{"compound": "α-Si3N4", "method": "r2SCAN+SOC", "cell volume (Z = 4) [Å³]": 292.5, "volume per atom [Å³]": 10.45}